[GGA-PBEsol] Ta2Pd (I4/mmm): unit cell volume = 98.75 Å³, number of atoms in the cell = 6
[GGA-PBEsol] Zr4HfRu (P4/mmm): unit cell volume = 121.7 Å³, number of atoms in the cell = 6